First-principles data

crystal & symmetry & system & functional & median mean free path (MFP) of heat-conducting phonons [nm] & median velocity of the phonons responsible for heat conduction [km/s] & median lifetime of the phonons responsible for heat conduction [ps] \\
\hline
Rb2Ba3Cu2Sb2S10 & C2/m & at 300 K & r2SCAN+rVV10 & 13 & 1.8 & 6.9 \\
orthorhombic InAl$_4$S$_7$ & Pmn2$_1$ & at 600 K & r²SCAN & 39 & 2.1 & 16 \\
rhombohedral Sr$_3$Cr(BO$_3$)$_3$ & R-3 & at 300 K & r2SCAN+U & 31 & 3.3 & 8.4 \\
tetragonal YbBi$_2$O$_4$I & P4/mmm & at 600 K & r²SCAN & 7.5 & 1.9 & 4.6 \\